The (0001) surface plane of GaGeSr (P6_3/mmc) was studied in r2SCAN, where its surface energy γ equals 0.86 J m⁻².